Computed values

compound, symmetry, system, functional, formation energy of a close antisite pair [eV]
Ca3Al2N4, C2/c, "Al and Ca on each other's sites, charge: 0", DFT (r2SCAN), 3.83